First-principles data

Crystal  Symmetry  Method  Remark  Net moment [μB per formula unit]
FeNb2Se6  C2/m, no. 12  HISS  other calculations of this phase find no net moment  3.33
InBi9Sb2  P-3m1, no. 164  r²SCAN+rVV10  -  0.00